DFT results

Task: estimate the r²SCAN+rVV10 result for single-layer MoSSe (Se side down)/NiTe$_{2}$.
Answer: unrelaxed work of separation 0.299 J/m², spacing 3.54 Å, work function of the contact 4.65 eV and change of vacuum level on adding the sheet 0.679 eV

Task: estimate the r²SCAN+rVV10 result for single-layer GeS/TiN(100).
Answer: unrelaxed work of separation 0.702 J/m², spacing 2.87 Å, work function of the contact 2.81 eV and change of vacuum level on adding the sheet 0.780 eV

Q: What does r²SCAN+rVV10 give for single-layer α-In$_{2}$Se$_{3}$ (octahedral In down)/Ti(11$\bar{2}$0) (remark: the sheet didn't stay whole)?
A: The unrelaxed work of separation is 6.627 J/m², the spacing is 0.865 Å, the work function of the contact is 3.318 eV and the change of vacuum level on adding the sheet is 1.138 eV.

Task: estimate the r²SCAN+rVV10 result for single-layer PtS$_{2}$/PdTe$_{2}$.
Answer: unrelaxed work of separation 0.280 J/m², spacing 3.272 Å, work function of the contact 4.794 eV and change of vacuum level on adding the sheet 0.243 eV

Q: What does r²SCAN+rVV10 give for single-layer PdSe$_{2}$/TiS$_{2}$?
A: The unrelaxed work of separation is 0.294 J/m², the spacing is 3.01 Å, the work function of the contact is 5.94 eV and the change of vacuum level on adding the sheet is -0.425 eV.

Task: estimate the r²SCAN+rVV10 result for monolayer ZrSe3 on Ti(0001) (remark: the sheet didn't stay whole).
Answer: unrelaxed work of separation 5.08 J/m², spacing 1.92 Å, work function of the contact 4.59 eV and change of vacuum level on adding the sheet 0.744 eV

Task: estimate the r²SCAN+rVV10 result for single-layer α-In$_{2}$Se$_{3}$ (tetrahedral In down)/NbS$_{2}$.
Answer: unrelaxed work of separation 0.277 J/m², spacing 3.29 Å, work function of the contact 6.30 eV and change of vacuum level on adding the sheet 0.381 eV

Q: What does r²SCAN+rVV10 give for single-layer InSe/Nb(110) (remark: the sheet didn't stay whole)?
A: The unrelaxed work of separation is 3.88 J/m², the spacing is 1.99 Å, the work function of the contact is 4.72 eV and the change of vacuum level on adding the sheet is 0.526 eV.

Q: What does r²SCAN+rVV10 give for single-layer SnSe/VSe$_{2}$?
A: The unrelaxed work of separation is 0.370 J/m², the spacing is 3.23 Å, the work function of the contact is 5.22 eV and the change of vacuum level on adding the sheet is -0.491 eV.